Computed values

Within r2SCAN, KGaGeS$_4$ (I$\bar{4}$) is found to have a formation energy per atom of -0.9 eV atom⁻¹.
Within GW (G₀W₀@r²SCAN), low-temperature monoclinic BaBiO$_3$ (P2$_1$/c) is found to have a calculated minimum direct band gap of 1.84 eV, a quasiparticle weight at the valence band maximum of 0.73, a Z$_{CBM}$ of 0.75, a calculated band gap including spin-orbit coupling of 0.68 eV and a calculated smallest direct gap including spin–orbit coupling (SOC) of 1.78 eV.
Within r2SCAN, La$_5$MgIn$_3$ (P6$_3$/mcm) is found to have a DOS at the Fermi level of 0.72 per eV per atom.
Within r2SCAN, In$_2$AsP (100) (P$\bar{4}$m2) is found to have a surface energy per unit area of 0.6 J m-2.